{"compound": "ScHfZr", "space_group": "I4mm", "method": "DFT-r2SCAN", "scandium electric field gradient (Vzz) [×10²¹ V/m²]": -2.92, "scandium electric field gradient (EFG) asymmetry parameter": 0.00, "Sc NQCC (absolute value) [MHz]": 15.6, "highest nuclear quadrupole resonance frequency of scandium [MHz]": 3.33, "hafnium electric field gradient (Vzz) [×10²¹ V/m²]": -4.89, "hafnium electric field gradient (EFG) asymmetry parameter": 0.00}
{"compound": "HgGaI", "space_group": "P3m1", "method": "r2SCAN+rVV10", "E_f [eV per atom]": -0.16}
{"compound": "Pt2TiO6", "space_group": "P321", "method": "r2SCAN+U", "E_f [eV per atom]": -1.53}
{"compound": "Ba2NiO4", "space_group": "I4/mmm", "method": "r2SCAN+U", "rms thermal displacement of Ba atoms parallel to c at 298 K [Å]": 0.074, "r.m.s. amplitude of thermal vibration of Ba transverse to the c-axis at T = 298 K [Å]": 0.078, "rms thermal displacement of Ni atoms parallel to c at 298 K [Å]": 0.071, "r.m.s. amplitude of thermal vibration of Ni transverse to the c-axis at T = 298 K [Å]": 0.064, "rms thermal displacement of O atoms parallel to c at 298 K [Å]": 0.093, "r.m.s. amplitude of thermal vibration of O transverse to the c-axis at T = 298 K [Å]": 0.089}
{"compound": "Rb2SrTlSb2", "space_group": "Pmc21", "method": "r2SCAN+rVV10", "volume per atom [A^3/atom]": 36.7}
{"compound": "MgTiIrGa", "space_group": "F-43m", "method": "TM", "theoretical band gap [eV]": 1.12}
{"compound": "RbTbS2", "space_group": "R-3m", "system": "T = 600 K", "method": "r2SCAN+rVV10", "lattice thermal conductivity (κl) along [100] [W/m·K]": 2.4, "phonon thermal conductivity along b [W/m·K]": 2.4, "κ_lat (c axis) [W/m·K]": 1.4}
{"compound": "CaCoTeO6", "space_group": "Cc", "method": "r2SCAN+U", "magnetization [T]": 0.11}
{"compound": "ErCuO2", "space_group": "P63/mmc", "method": "r2SCAN+U", "E_f [eV per atom]": -2.73}
{"compound": "FrMnFeF6", "space_group": "Imma", "method": "r2SCAN+U", "energy above the hull (EAH) [meV/atom]": 0.0, "D_calc [g/cm³]": 4.93, "formation enthalpy with spin-orbit coupling [eV per atom]": -2.889}
{"compound": "GaTeCl", "space_group": "Pnnm", "method": "r2SCAN+rVV10", "energy above the hull (EAH) [meV/atom]": 0.0, "cohesive energy per atom [eV per atom]": 3.16, "D_calc [g/cm³]": 4.49, "formation enthalpy with spin-orbit coupling [eV per atom]": -0.872, "experimental value": "GaTeCl (phase not stated): density = 4.17 g/cm³"}
{"compound": "carbon dioxide", "space_group": "P42/mnm", "method": "optB86b-vdW", "E_f [eV per atom]": -1.37}